When tetragonal NbAs (I4_1md) (+2.4% biaxial strain in (100), no Poisson relaxation) is calculated with PET-MAD-S 1.6 (machine-learned potential), the lowest optical phonon frequency at Γ (imaginary shown as negative) is 133.6 cm-1.
We ran DFT (r2SCAN) on monoclinic Ag2Ca3Si4O14 (C2/c) and found that its ΔE_hull is 63 meV atom⁻¹, its cohesive energy is 5.56 eV per atom and its ρ is 3.87 g/cc.
We ran DFT (r2SCAN) on a PbFCl-type NdSeF(001) slab (Se termination above Nd, from the bulk band edges) (remark: 4f levels left out) and found that its E_vac − E_CBM is 5.01 eV.
When a tetragonal In2YBa(110) slab (P4/mmm) (film thickness 13.8 Å) is calculated with hybrid DFT (HSE06), the calculated bandgap is 0.00 eV.
We ran r²SCAN+U on rhombohedral Ni3TeO6 (R3) and found that its mean linear CTE at 300 K is 7.5 ppm/°C, its mean coefficient of linear thermal expansion from 300 to 1000 K is 9.1 ppm/°C, its direction-averaged linear thermal expansivity at 300 K from a full quasi-harmonic calculation is 7.7 ppm/°C, its Grüneisen parameter γ at 300 K is 1.33, its (∂P/∂T)_V at 300 K is 4.0 MPa/K and its zero-point volume expansion is 0.78 % of volume.
When Ti2Ta2Nb5 (P-1) is calculated with DFT (r2SCAN), the main component Vzz of the EFG tensor at Ti is 1.00 ×10²¹ V/m², the ηQ(Ti) is 0.98, the abs(CQ) for Ti is 5.96 MHz, the position of the highest-frequency peak in the titanium NQR spectrum is 1.15 MHz, the main component Vzz of the EFG tensor at Ta is -5.28 ×10²¹ V/m² and the ηQ(Ta) is 0.47.
We ran r²SCAN+rVV10 on orthorhombic La3SbSe2 (Immm) and found that its C44 is 20.2 GPa, its C55 is 75.6 GPa and its C66 is 21.4 GPa.
We ran DFT (r2SCAN) on monoclinic VRh2Na3S6 (C2/m) and found that its ΔE_hull is 21 meV atom⁻¹, its cohesive energy is 4.09 eV per atom and its ρ is 4.02 g/cc.
We ran hybrid DFT (HSE06) on K2NaP (P63/mmc) and found that its calculated bandgap is 1.03 eV.
When the orthorhombic Ag2SiO3 (001)/Ruddlesden-Popper Ba2ZrS4 (001) heterointerface is calculated with r²SCAN+rVV10 with HSE06 band edges, the VBO (film relative to the substrate) is -0.469 eV and the CBO (film relative to the substrate) is 0.188 eV.
When W (110) bonded to W5Si3-structured Mo5Si3 (101) is calculated with r²SCAN+rVV10, the work of separation is 5.03 J/m², the work of adhesion Wad (at most 2γ_metal) is 5.03 J/m², the Young's contact angle is 73 deg and the interface spacing is 2.05 angstrom.
We ran HSE06 + SOC on mobile holes (h⁺) in trigonal Au3CsSe2 (P-3m1) and found that its S at carrier concentration 1e+18 cm⁻³ and T = 300 K is 461 uV/K, its S at carrier concentration 1e+19 cm⁻³ and T = 300 K is 272 uV/K, its S at carrier concentration 1e+20 cm⁻³ and T = 300 K is 123 uV/K and its S at carrier concentration 1e+21 cm⁻³ and T = 300 K is 32 uV/K.
When skutterudite Sn3Ir2Se3 (R-3) is calculated with DFT (r2SCAN), the average electron effective mass is 0.36 m_0.
We ran r²SCAN+rVV10 on orthorhombic Sn3Cu2Pr2 (Cmcm) and found that its atomic volume is 23.2 Å3/atom.
When amorphous In0.9Sn0.1O1.55 is calculated with r²SCAN with HSE06's shift (remark: a learned potential made the glass), the index of refraction (n) for 633 nm light is 2.154.
We ran DFT (r2SCAN) on rhombohedral Sc8P3NSe4 (R-3m) and found that its nearest-neighbour Sc–N distance is 2.39 angstrom, its nearest-neighbour Sc–P distance is 2.56 angstrom and its nearest-neighbour Sc–Se distance is 2.74 angstrom.
When AlTaO4 (Cmmm) is calculated with DFT (r2SCAN), the main component Vzz of the EFG tensor at Al is -1.39 ×10²¹ V/m², the ηQ(Al) is 0.69, the abs(CQ) for Al is 4.91 MHz, the position of the highest-frequency peak in the aluminum NQR spectrum is 1.37 MHz, the main component Vzz of the EFG tensor at Ta is -20.5 ×10²¹ V/m² and the ηQ(Ta) is 0.70.
We ran hybrid DFT (HSE06) on a N_O center in Sr-hardystonite (ZnSr2Si2O7) (Wyckoff position 2c at (0, 0.5, 0.84)) (remark: further charges may be stable) and found that its (0/-1) thermodynamic transition level above the valence band edge is 2.06 eV and its (0/-1) thermodynamic transition level below the conduction band edge is 3.75 eV.
When monoclinic RhTlF6 (C2/m) is calculated with r²SCAN+rVV10, the m*_DOS,h is 18 m_0, the Nv at 300 K is 1.9e+21 cm^-3 and the energy separation between the two highest valence bands is 0.01 eV.
We ran r²SCAN+rVV10 on pyrochlore Bi2Ru2O7 (110) deposited on tetragonal InGaAs2 (100) [zincblende (110)] and found that its shortest interatomic distance across the interface is 1.80 angstrom.
When amorphous In0.76Ga0.24O1.5 is calculated with DFT (r2SCAN) (remark: a learned potential made the glass), the static dielectric constant is 14.547.
We ran DFT (r2SCAN) on orthorhombic Ir2AlBa5O11 (Pnma) and found that its formation enthalpy is -2.41 eV per atom.
We ran DFT (r2SCAN) on rhombohedral Sn2Au15La2 (R-3m) and found that its formation enthalpy is -0.33 eV per atom.
We ran DFT (r2SCAN) on rhombohedral ZnAgPdCa (R3m) and found that its DOS within ~0.2 eV of EF is 0.367 states/eV per atom, its average Fermi velocity is 8.641 10⁵ m/s, its orientationally averaged unscreened plasma frequency is 6.301 eV, its unscreened plasma energy in the basal plane is 6.897 eV, its unscreened plasma frequency along c is 4.896 eV and its ρ0λ averaged over transport directions is 11.84 10⁻¹⁶ Ω m².
We ran r²SCAN+U on rhombohedral CrCsF6 (R-3m) and found that its formation enthalpy is -2.63 eV per atom.
When orthorhombic Sn6CuY2 (Cmmm) is calculated with DFT (r2SCAN), the volume-normalized absorption cross section of a small nanosphere in water (400–700 nm) is 13 μm²/μm³ and the volume-normalized absorption cross section of a small nanosphere in water (700–1350 nm) is 3.5 μm²/μm³.
When YCu9In2 (R-3m) is calculated with DFT (r2SCAN), the main component Vzz of the EFG tensor at Y is 3.89 ×10²¹ V/m², the ηQ(Y) is 0.00, the main component Vzz of the EFG tensor at In is -1.40 ×10²¹ V/m², the ηQ(In) is 0.00, the abs(CQ) for In is 26.2 MHz and the position of the highest-frequency peak in the indium NQR spectrum is 4.36 MHz.
When the (100) surface of Pt8Al (I4/mmm) (12.4 Å film) is calculated with hybrid DFT (HSE06), the DOS within ~0.2 eV of EF is 0.689 states/eV per atom.
When tetragonal ordered Pt3Al0.5Ga0.5 (I-42m) is calculated with MACE-MPA-0 (machine-learned potential), the ΔH_mix relative to Pt3Al (I4/mcm) and Pt3Ga (I4/mcm) is 2.225 meV atom⁻¹.
When triclinic C34H20N2O8 (P-1) is calculated with r²SCAN+rVV10, the occupation n_2p per N atom is 3.0 and the occupied N 2p band center relative to the valence band maximum is -6.09 eV.
We ran DFT (r2SCAN) on hexagonal Al3Ni2Ti3 (P-62m) and found that its abs(CQ) for Ni is 9.27 MHz, its position of the highest-frequency peak in the nickel NQR spectrum is 4.63 MHz, its main component Vzz of the EFG tensor at Al is -1.75 ×10²¹ V/m², its ηQ(Al) is 0.86, its abs(CQ) for Al is 6.21 MHz and its position of the highest-frequency peak in the aluminum NQR spectrum is 1.68 MHz.
We ran r²SCAN + SOC on K5PaSe5 (C2/m) and found that its VB spin splitting is 0.00 meV, its spin-splitting coefficient αVB is 0.00 eV Å, its spin-orbit-induced spin splitting in the conduction band is 0.00 meV and its conduction-band spin-splitting coefficient α is 0.00 eV Å.